Simulation summary

Formula  Symmetry  Method  Result
YZn2Al  Cmcm  DFT-r2SCAN  unit cell volume 295.8 Å³; number of atoms in the cell 16; volume per atom 18.49 Å³
Zr2Ru3Si4  C2/c  DFT-r2SCAN  cell volume V (Z = 8) 1068 Å³; volume per atom 14.83 Å³
PMCA CZTSe  -  DFT-HSE06  volume of the unit cell 187.5 Å³; number of formula units Z 1
Y2Au2ZnHg2  Cm  DFT-r2SCAN  cell volume V (14 atoms) 302.3 Å³
Ca2MoCu  P4/nmm  DFT-r2SCAN  conventional cell volume (8 atoms) 200.3 Å³; volume per atom 25.04 Å³
CuCd3AlTe5  C2221  r²SCAN+rVV10  cell volume V (40 atoms) 1256 Å³
DyRu2P2  I4/mmm  DFT-PBEsol  conventional cell volume 152.4 Å³; number of atoms in the cell 10; volume per atom 15.24 Å³
Cd6S2SeTe3  P3m1  SevenNet-l3i5 (machine-learned potential)  cell volume 381.1 Å³; number of atoms in the cell 12
Si4N4SO  Cm  DFT-r2SCAN  volume of the conventional unit cell 249.3 Å³; number of formula units Z 2
La2PdO2  I4/mmm  DFT-PBEsol  unit cell volume 198.8 Å³; number of atoms in the cell 10; volume per atom 19.88 Å³
Sc3Ru2Ni  P4/mmm  MACE-MPA-0 (machine-learned potential)  unit cell volume 98.63 Å³; number of formula units Z 1
RbNaI2O6  Pm  SevenNet-0 (machine-learned potential)  unit cell volume 193.0 Å³; number of formula units Z 1
yttrium thiophosphate  I-4  DFT-r2SCAN  unit cell volume (Z = 2) 288.2 Å³
Mn2InTiTe5  P21/m  r²SCAN+rVV10  unit cell volume (Z = 4) 959.8 Å³
Tl3CuF6  C2/m  DFT-r2SCAN  cell volume (Z = 2) 344.2 Å³
In3GaO6  Ia-3  DFT-HSE06  volume of the conventional unit cell 976.0 Å³; number of formula units Z 8